RhO2 (Pa-3) was studied in r2SCAN, where its absorption of a small sphere in water (400 to 700 nm) equals 11 μm²/μm³ and its absorption of a small sphere in water (700 to 1350 nm) equals 9.9 μm²/μm³.
PdRhSrGe2 (I-4m2) was studied in r2SCAN, where its absorption of a small sphere in water (400 to 700 nm) equals 22 μm²/μm³ and its absorption of a small sphere in water (700 to 1350 nm) equals 8.7 μm²/μm³.
Within r2SCAN, WHf2Si2 (P4/mbm) is found to have an absorption of a small sphere in water (400 to 700 nm) of 12 μm²/μm³ and an absorption of a small sphere in water (700 to 1350 nm) of 4.3 μm²/μm³.
NbHf2Ge6 (C222) was studied in r2SCAN, where its absorption of a small sphere in water (400 to 700 nm) equals 9.6 μm²/μm³ and its absorption of a small sphere in water (700 to 1350 nm) equals 3.9 μm²/μm³.
Within r2SCAN, CaNiRhGe2 (I-4m2) is found to have an absorption of a small sphere in water (400 to 700 nm) of 19 μm²/μm³ and an absorption of a small sphere in water (700 to 1350 nm) of 6.9 μm²/μm³.
Within r2SCAN, Rh3SrSi2 (Imma) is found to have an absorption of a small sphere in water (400 to 700 nm) of 21 μm²/μm³ and an absorption of a small sphere in water (700 to 1350 nm) of 5.3 μm²/μm³.
Within r2SCAN, TiW2Ru5B2 (P4/mbm) is found to have an absorption of a small sphere in water (400 to 700 nm) of 5.9 μm²/μm³ and an absorption of a small sphere in water (700 to 1350 nm) of 2.3 μm²/μm³.
MgAg (Pnma) was studied in r2SCAN, where its absorption of a small sphere in water (400 to 700 nm) equals 16 μm²/μm³ and its absorption of a small sphere in water (700 to 1350 nm) equals 1.8 μm²/μm³.